compound  symmetry  system  method  result
BeBaS2  I-4m2, No. 119  -  r2SCAN+rVV10 with independent particles and HSE06's gap, at long wavelengths  zero-frequency birefringence at the independent-particle level 0.008; index of refraction n(λ → ∞) at the independent-particle level 2.36
LuLiO2  I41/amd, No. 141  -  DFT (r2SCAN)  E_form -3.2 eV/atom
Pb8Te7I2  C2/m, No. 12  -  r2SCAN+rVV10  magnetic moment 0.0 μB/atom
Tl4CsF5  P4/n, No. 85  -  DFT (r2SCAN)  volume 23 Å³ per atom
GaBP2  P3m1, No. 156  +3.6% (0001) biaxial strain  PET-OMat-S (machine-learned potential)  mean κ_lat (T = 300 K) 22.18 W/m·K; phonon thermal conductivity κ_ph in the plane normal to c at 300 K 21.14 W/m·K; κ_L along the c axis at 300 K 24.27 W/m·K; average lattice thermal conductivity of the isotopically pure crystal at 300 K 22.97 W/m·K
AlCO3F  P-6, No. 174  -  DFT (r2SCAN)  E_form -2.4 eV/atom
ordered ZnS0.625Se0.375  P3m1, No. 156  -  DFT (r2SCAN)  directionally averaged hole effective mass (harmonic mean) 0.455 m0
quartz-type BPO4  P3121, No. 152  -  G0W0 with the Bethe-Salpeter equation (from r2SCAN)  lowest G₀W₀-BSE excitation energy at Q = 0 10.16 eV; theoretical binding energy of the exciton associated with the optical gap 1.05 eV